Calculated properties

DFT (r2SCAN) run on RbCdZrF7 (space group P21/m) finished: unit-cell volume (20 atoms) = 290.6 Å³, volume per atom = 14.53 Å³
PET-OMAD-S (machine-learned potential) run on ZrHf2CuN (space group #123) finished: unit cell volume (5 atoms) = 81.50 Å³
rVV10 run on Pb2TiSnO6 (space group P4mm) finished: unit cell volume = 144.8 Å³, number of atoms in the cell = 10
r2SCAN+rVV10 run on ZrMnSi (space group #62) finished: conventional cell volume = 193.2 Å³, number of formula units Z = 4
DFT (r2SCAN) run on KNaZn2P2 (space group P4mm) finished: unit-cell volume (6 atoms) = 126.8 Å³
DFT (r2SCAN) run on Sc2VInN (space group #123) finished: cell volume V (Z = 1) = 81.85 Å³, volume per atom = 16.37 Å³
r2SCAN+rVV10 run on SrSiF6 (space group #166) finished: volume of the conventional unit cell (hexagonal axes) = 274.1 Å³, number of atoms in the cell = 24
SevenNet-l3i5 (machine-learned potential) run on rhombohedral LaOF finished: unit-cell volume (hexagonal axes) = 290.8 Å³, number of formula units Z = 6
DFT (PBEsol) run on ScInGaN3 (space group Cm) finished: conventional cell volume = 325.8 Å³, number of atoms in the cell = 24, volume per atom = 13.57 Å³
PW91 run on MgHgSe2 (space group #156) finished: unit cell volume = 115.0 Å³, number of formula units Z = 1
DFT (PBEsol) run on Y6AsP4Bi (space group #12) finished: cell volume V (24 atoms) = 565.9 Å³, volume per atom = 23.58 Å³
DFT (r2SCAN) run on ScSi (space group #62) finished: volume of the conventional unit cell = 144.9 Å³, number of atoms in the cell = 8
DFT (r2SCAN) run on AlMo4N5 (space group R-3m) finished: unit-cell volume (hexagonal axes) = 2326 Å³, number of formula units Z = 24
DFT (r2SCAN) run on K3AuO2 (space group #15) finished: unit cell volume = 548.6 Å³, number of formula units Z = 4, volume per atom = 22.86 Å³
MACE-MPA-0 (machine-learned potential) run on VCrIr3Mn3 (space group #187) finished: cell volume (8 atoms) = 103.2 Å³
r2SCAN+U run on Zn3MnO4 (space group #215) finished: volume of the conventional unit cell = 97.60 Å³, number of formula units Z = 1
DFT (r2SCAN) run on Fr2GeH6 (space group #225) finished: unit cell volume (Z = 4) = 681.1 Å³
DFT (r2SCAN) run on Sc4V2Zn3C3 (space group C2/c) finished: unit cell volume = 709.9 Å³, number of atoms in the cell = 48
DFT (r2SCAN) run on Fe5Pt6Mn (space group Cmmm) finished: unit cell volume = 338.5 Å³, number of atoms in the cell = 24, volume per atom = 14.11 Å³
LAK run on TiTe4 (space group P4/mcc) finished: cell volume V (Z = 2) = 319.3 Å³, volume per atom = 31.93 Å³
DFT (PBE) run on AlB2-type MgB2 finished: cell volume (3 atoms) = 28.79 Å³
DFT (r2SCAN) run on VRe2 (space group Fd-3m) (remark: doubtful) finished: unit cell volume (24 atoms) = 375.7 Å³, volume per atom = 15.65 Å³
r2SCAN+U run on Tl3TiF6 (space group #71) finished: unit-cell volume = 392.0 Å³, number of atoms in the cell = 20
DFT (r2SCAN) run on Bi2O3 (space group #8) finished: unit cell volume = 632.8 Å³, number of atoms in the cell = 40